{"compound": "spinel Y2MgS4", "space_group": "Fd-3m", "method": "HSEsol", "volume of the unit cell [Å³]": 1348, "number of formula units Z": 8}
{"compound": "Fe2Mo3O12", "space_group": "P-1", "method": "r²SCAN+U+rVV10", "volume of the unit cell [Å³]": 493.3, "number of formula units Z": 2}
{"compound": "LiAgBeSiS4", "space_group": "Pc", "method": "r²SCANh", "volume of the unit cell [Å³]": 296.0, "number of atoms in the cell": 16}
{"compound": "Ag3BiS2Te2", "space_group": "C2", "method": "hybrid DFT (HSE06)", "volume of the unit cell (Z = 2) [Å³]": 467.8}
{"compound": "CsCaBr3", "space_group": "Pnma", "method": "r²SCAN+rVV10", "volume of the unit cell (Z = 4) [Å³]": 719.6}
{"compound": "Mo2Sb3P2", "space_group": "P3m1", "method": "r²SCAN+rVV10", "volume of the unit cell (14 atoms) [Å³]": 291.9}
{"compound": "S2SiO6", "space_group": "P21/c", "method": "SevenNet-l3i5 (machine-learned potential)", "volume of the unit cell (18 atoms) [Å³]": 234.5, "volume per atom [Å³]": 13.03}
{"compound": "Ta6RhSb", "space_group": "P-4m2", "method": "SevenNet-l3i5 (machine-learned potential)", "volume of the unit cell [Å³]": 290.2, "number of formula units Z": 2}
{"compound": "Fe7InCN", "space_group": "F-43m", "method": "DFT (PBEsol)", "volume of the unit cell (Z = 4) [Å³]": 420.7, "volume per atom [Å³]": 10.52}
{"compound": "KCuIn2Se4", "space_group": "I-42m", "method": "DFT (PBEsol)", "volume of the unit cell (16 atoms) [Å³]": 464.4, "volume per atom [Å³]": 29.03}
{"compound": "PbZn3Se2Te2", "space_group": "Cm", "method": "DFT (PBEsol)", "volume of the unit cell [Å³]": 385.8, "number of formula units Z": 2, "volume per atom [Å³]": 24.11}
{"compound": "C20H24Cl4N6Zn2", "space_group": "P-1", "method": "r²SCAN+rVV10", "volume of the unit cell [Å³]": 611.0, "number of formula units Z": 1, "volume per atom [Å³]": 10.91}